Simulation summary

Task: estimate the r2SCAN+rVV10 shifted to the HSE06 gap result for Na2Pb2O3 [C2/m, #12].
Answer: refractive index at long wavelengths 2.23, electronic permittivity 4.97, refractive index at 589 nm 2.40, birefringence at long wavelengths 0.146, birefringence at 589 nm 0.184 and onset of direct absorption at 1 per μm 2.73 eV

Q: What does HSE06 with spin–orbit coupling give for electrons in WAl5 [P6322, #182]?
A: The Seebeck coefficient at 300 K (doping 1e+18 per cm³) is 0 μV/K, the Seebeck coefficient at 300 K (doping 1e+19 per cm³) is 0 μV/K, the Seebeck coefficient at 300 K (doping 1e+20 per cm³) is 0 μV/K and the Seebeck coefficient at 300 K (doping 1e+21 per cm³) is -2 μV/K.